First-principles data

At the r2SCAN level, Si$_3$C (P-4m2) shows a plasma frequency of 1.41 eV, a root mean square (RMS) electron velocity on the Fermi surface of 3.92 ×10⁵ m/s, a ρ$_{0λ}$ product of 105 ×10⁻¹⁶ Ω m², a lowest Drude plasma frequency of 1.07 eV, a ħω_p (max) of 1.55 eV and a ρλ along the most favorable axis of 91.0 ×10⁻¹⁶ Ω m².
At the HSE06+SOC level, p-type transport in SrCa$_6$O(PO$_4$)$_4$ (R-3m) (remark: The holes are so heavy that they may hop rather than move in bands, which the calculation assumes) shows a Seebeck coefficient α for a doping density of 1e+18/cm³ at room temperature of 808 uV/K, a Seebeck coefficient α for a doping density of 1e+19/cm³ at room temperature of 610 uV/K, a Seebeck coefficient α for a doping density of 1e+20/cm³ at room temperature of 411 uV/K and a Seebeck coefficient α for a doping density of 1e+21/cm³ at room temperature of 206 uV/K.
At the r²SCAN+U level, Sr$_2$Cu(BO$_3$)$_2$ (P2$_1$/c) shows a heat of formation of -2.70 eV atom⁻¹.
At the r2SCAN level, Mg2Ir2P (P4/mbm) shows a volume of 16.0 Å³/atom.